r2SCAN+rVV10 predicts that amorphous Si46Se54 (remark: a learned potential made the glass) has a harmonic specific heat at 500 K of 0.426 J/g·K and a harmonic specific heat at 600 K of 0.433 J/g·K.

r2SCAN+rVV10 predicts that a-(SiO$_2$)$_{0.693}$(Y$_2$O$_3$)$_{0.196}$(Al$_2$O$_3$)$_{0.111}$ (remark: a learned potential made the glass) has a harmonic specific heat at 100 K of 0.228 J/g·K, a harmonic specific heat at 150 K of 0.354 J/g·K, a harmonic specific heat at 200 K of 0.457 J/g·K, a harmonic specific heat at 250 K of 0.539 J/g·K, a harmonic specific heat at 300 K of 0.606 J/g·K and a harmonic specific heat at 400 K of 0.702 J/g·K.